Computed values

r2SCAN meta-GGA gives phoenicochroite (CrPb$_{2}$O$_{5}$) a total spin moment of 0.00 μB per formula unit. GGA-PBEsol gives Pr2O3 (P-3m1) (remark: other calculations of this phase find no net moment) a total spin moment of 4.0 μB per formula unit. r2SCAN+rVV10 gives MgCdP4 (Pc) a total spin moment of 0.00 μB per formula unit. r2SCAN meta-GGA predicts that Rb6K3Rh2O9 (C2/m) has a total spin moment of 0.00 μB per formula unit. MS2 gives LaEuV2O8 (I-4m2) (remark: another spin order may be lower) a total spin moment of 6.0 μB per formula unit. HSE06 hybrid DFT predicts that GdLiSe$_{2}$ (R-3m, #166) (remark: other calculations of this phase find no net moment) has a total spin moment of 7.0 μB per formula unit. GGA-PBEsol predicts that La3FeNiAu2 (Cm) (remark: not the ground state) has a total spin moment of 1.65 μB per formula unit. r2SCAN+rVV10 predicts that BeCd$_{2}$MgS$_{4}$ (Pc, #7) has a total spin moment of 0.00 μB per formula unit. r2SCAN meta-GGA gives MnV11N6H2 (Pm) a total spin moment of 3.29 μB per formula unit. GGA-PBEsol predicts that SnRuPb$_{2}$O$_{6}$ (P4/mmm, #123) (remark: another spin order may be lower) has a total spin moment of 1.29 μB per formula unit. r2SCAN meta-GGA gives Be$_{5}$ZnN$_{4}$ (P3m1, #156) a total spin moment of 0.00 μB per formula unit. r2SCANh predicts that Ga$_{8}$ZnMg$_{15}$P$_{8}$N$_{32}$ (P1, #1) has a total spin moment of 0.00 μB per formula unit. r2SCAN+rVV10 gives SnPtSe (P2$_{1}$3, #198) a total spin moment of 0.00 μB per formula unit. optB86b-vdW predicts that calcite-type FeBO$_{3}$ (R-3c, #167) (remark: in its own antiferromagnetic order) has a total spin moment of 0.00 μB per formula unit. r2SCAN+rVV10 gives Sc$_{4}$Sb$_{2}$O (I4/mmm, #139) a total spin moment of 0.00 μB per formula unit. PBEsol+SOC gives SrMnP (P4/nmm) (remark: other calculations of this phase find no net moment) a total spin moment of 1.52 μB per formula unit. PBEsol+SOC gives Zr2CoAs2 (P63/mmc) (remark: other calculations of this phase find no net moment) a total spin moment of 0.55 μB per formula unit. HSE06 hybrid DFT gives MoNa$_{2}$O$_{4}$ (Fd-3m, #227) a total spin moment of 0.00 μB per formula unit. r2SCAN meta-GGA gives GaLiCs$_{2}$F$_{6}$ (P-3m1, #164) a total spin moment of 0.00 μB per formula unit. r2SCAN+rVV10 gives ZrRbS$_{2}$F (P2$_{1}$/m, #11) a total spin moment of 0.00 μB per formula unit. r2SCAN meta-GGA predicts that Au$_{2}$EuGe$_{2}$ (Fmmm, #69) (remark: another spin order may be lower) has a total spin moment of 6.85 μB per formula unit. r2SCAN meta-GGA gives Sr3Pd2P3 (Cmcm) a total spin moment of 0.00 μB per formula unit. r2SCAN meta-GGA predicts that W$_{2}$Ba$_{3}$O$_{9}$ (R-3m, #166) has a total spin moment of 0.00 μB per formula unit. r2SCAN+rVV10 predicts that WTeSe (C2/m, #12) has a total spin moment of 0.00 μB per formula unit.